First-principles data

[r2SCAN] RhSnY (space group P-62m): rigidity modulus = 44.0 GPa, Young's modulus E = 117 GPa, Poisson's ratio (μ) = 0.33, density = 8.21 g/cm3, K = 115 GPa, universal elastic anisotropy (A_U) = 0.63
[r2SCAN] LaN3Y2 (space group C2/m): rigidity modulus = 100 GPa, Young's modulus E = 247 GPa, Poisson's ratio (μ) = 0.23, density = 6.22 g/cm3, K = 153 GPa, universal elastic anisotropy (A_U) = 0.01
[r2SCAN+rVV10] 2H-WSe2 (space group P63/mmc): rigidity modulus = 38 GPa, Young's modulus E = 92 GPa [experiment: WSe2 (P63/mmc): Young's modulus 258.6 GPa (monolayer)]
[r2SCAN] InLaPt2Si (space group P4/nmm): rigidity modulus = 35.1 GPa, Young's modulus E = 96.5 GPa, Poisson's ratio (μ) = 0.38, density = 11 g/cm3, K = 129 GPa, universal elastic anisotropy (A_U) = 0.71
[r2SCAN] BaCaN2Rh2 (space group P-4m2): rigidity modulus = 47.9 GPa, Young's modulus E = 125 GPa, Poisson's ratio (μ) = 0.31, density = 6.20 g/cm3, K = 96.9 GPa, universal elastic anisotropy (A_U) = 2.4
[r2SCAN] Si4Ti3 (space group Cmcm): rigidity modulus = 85 GPa, Young's modulus E = 212 GPa
[r2SCAN] AgBiCaS3 (space group P21/m): rigidity modulus = 21.1 GPa, Young's modulus E = 55.1 GPa, Poisson's ratio (μ) = 0.31, density = 5.34 g/cm3, K = 45.4 GPa, universal elastic anisotropy (A_U) = 1.1
[r2SCAN] Sc3SiTe2 (space group C2/m): rigidity modulus = 45 GPa, Young's modulus E = 111 GPa
[r2SCAN] NbPd3In2 (space group P4/mmm): rigidity modulus = 48.5 GPa, Young's modulus E = 132 GPa, Poisson's ratio (μ) = 0.36, density = 10.5 g/cm3, K = 154 GPa, universal elastic anisotropy (A_U) = 0.76
[r2SCAN] Fe2NiY5 (space group P3m1): rigidity modulus = 21 GPa, Young's modulus E = 56 GPa
[r2SCAN] GaY3Zn3 (space group Imm2): rigidity modulus = 39.0 GPa, Young's modulus E = 98.2 GPa, Poisson's ratio (μ) = 0.26, density = 5.72 g/cm3, K = 66.2 GPa, universal elastic anisotropy (A_U) = 0.89
[r2SCAN] AlFeSc (space group Amm2): rigidity modulus = 69.5 GPa, Young's modulus E = 170 GPa, Poisson's ratio (μ) = 0.22, density = 4.36 g/cm3, K = 103 GPa, universal elastic anisotropy (A_U) = 0.17
[r2SCAN] Al5Fe2V (space group I4/mmm): rigidity modulus = 84.9 GPa, Young's modulus E = 210 GPa, Poisson's ratio (μ) = 0.24, density = 4.54 g/cm3, K = 133 GPa, universal elastic anisotropy (A_U) = 0.92
[r2SCAN+U] CaVP2O7 (space group P-1): rigidity modulus = 48.8 GPa, Young's modulus E = 122 GPa, Poisson's ratio (μ) = 0.25, density = 3.43 g/cm3, K = 75.9 GPa, universal elastic anisotropy (A_U) = 1.1
[r2SCAN+rVV10] TiNb2Se6 (space group P-3m1): rigidity modulus = 27 GPa, Young's modulus E = 66 GPa
[r2SCAN] MoCr2Al8 (space group C2/m), no spin: rigidity modulus = 106 GPa, Young's modulus E = 257 GPa
[r2SCAN] Ca3O6RhY (space group R-3c): rigidity modulus = 57.7 GPa, Young's modulus E = 150 GPa, Poisson's ratio (μ) = 0.30, density = 4.85 g/cm3, K = 124 GPa, universal elastic anisotropy (A_U) = 1.0
[r2SCAN] B4NbY (space group Pbam): rigidity modulus = 179 GPa, Young's modulus E = 418 GPa
[r2SCAN+rVV10] Cs2GeSe4 (space group C2/m): rigidity modulus = 7.9 GPa, Young's modulus E = 20.3 GPa, Poisson's ratio (μ) = 0.29, density = 4.36 g/cm3, K = 16.3 GPa, universal elastic anisotropy (A_U) = 1.2 [experiment: Cs2GeSe4 (monoclinic): density 4.34 g/cm³ (single crystal, calculated from X-ray cell)]
[r2SCAN] Ba3In2O4S2 (space group I4/mmm): rigidity modulus = 35.8 GPa, Young's modulus E = 92.6 GPa, Poisson's ratio (μ) = 0.29, density = 5.77 g/cm3, K = 70.7 GPa, universal elastic anisotropy (A_U) = 2.0
[r2SCAN] Cu4LiTh (space group F-43m): rigidity modulus = 38 GPa, Young's modulus E = 102 GPa
[r2SCAN] Zr3Cu4Ga4 (space group Immm): rigidity modulus = 75.5 GPa, Young's modulus E = 191 GPa, Poisson's ratio (μ) = 0.26, density = 7.72 g/cm3, K = 135 GPa, universal elastic anisotropy (A_U) = 0.32
[r2SCAN] B2LaRu3 (space group P6/mmm): rigidity modulus = 103 GPa, Young's modulus E = 268 GPa, Poisson's ratio (μ) = 0.30, density = 9.46 g/cm3, K = 222 GPa, universal elastic anisotropy (A_U) = 0.03
[r2SCAN] AgPd2Se (space group Cmcm): rigidity modulus = 20.6 GPa, Young's modulus E = 58.4 GPa, Poisson's ratio (μ) = 0.42, density = 9.63 g/cm3, K = 121 GPa, universal elastic anisotropy (A_U) = 3.7
[r2SCAN] CaNi5 (space group P6/mmm): rigidity modulus = 72 GPa, Young's modulus E = 184 GPa
[r2SCAN+rVV10] C11H12AgBrN2 (space group P-1): rigidity modulus = 6.3 GPa, Young's modulus E = 16.5 GPa, Poisson's ratio (μ) = 0.30, density = 2.20 g/cm3, K = 13.1 GPa, universal elastic anisotropy (A_U) = 1.5
[r2SCAN+U+rVV10] CsMn4NCl6 (space group Pm): rigidity modulus = 11 GPa, Young's modulus E = 28 GPa
[r2SCAN] ZnGa4As4S (space group Cm): rigidity modulus = 44 GPa, Young's modulus E = 111 GPa
[r2SCAN] RhRu2Sc3 (space group P4/mmm): rigidity modulus = 61.6 GPa, Young's modulus E = 163 GPa, Poisson's ratio (μ) = 0.32, density = 7.45 g/cm3, K = 151 GPa, universal elastic anisotropy (A_U) = 0.46
[r2SCAN+rVV10] antimonselite (antimony triselenide): rigidity modulus = 14 GPa, Young's modulus E = 36 GPa
[r2SCAN] cubic calcium metagermanate perovskite: rigidity modulus = 136 GPa, Young's modulus E = 335 GPa [experiment: CaGeO3 (perovskite, Pnma): shear modulus 109 GPa (isotropic aggregate value)]
[r2SCAN+rVV10] Cu2GaSe3 (space group Cc): rigidity modulus = 24 GPa, Young's modulus E = 65 GPa